Calculated properties

DFT-PBEsol run on MgGaAlSe2STe (P1) finished: unit cell volume (7 atoms) = 180.4 Å³, volume per atom = 25.78 Å³
DFT (r2SCAN) run on Sr5Cd4In (P4/mmm, no. 123) finished: unit cell volume = 330.7 Å³, number of atoms in the cell = 10
DFT (r2SCAN) run on Ru4Ir3B3 (P6_3mc, no. 186) finished: unit cell volume (20 atoms) = 232.8 Å³
revTPSS run on Sc4Mo3 (R-3) finished: unit cell volume (hexagonal axes, 42 atoms) = 793.8 Å³